First-principles data

compound & symmetry & method & cell volume (Z = 2) [Å³] \\
\hline
KSe$_{3}$Ta & P6$_{3}$mc & r2SCAN & 287.2 \\